We ran r2SCAN+rVV10 on monoclinic Ba₆GeP₂ in C2/m and found that its G-modulus is 8.5 GPa, its E-modulus is 22.4 GPa, its negative ratio of transverse to axial strain is 0.32, its ρ is 3.78 g cm⁻³, its hydrostatic bulk modulus is 20.4 GPa and its universal elastic anisotropy index is 0.54.